With MACE-MPA-0+D3(BJ) (machine-learned potential), we obtain for KIrS2 [P-3m1] a unit-cell volume of 80.52 Å³ and a number of formula units Z of 1.

With rigid-ion Morse (force field), we obtain for Ba2ZrTiO6 [P4/mmm, no. 123] a unit-cell volume of 137.7 Å³, a number of formula units Z of 1 and a volume per atom of 13.77 Å³.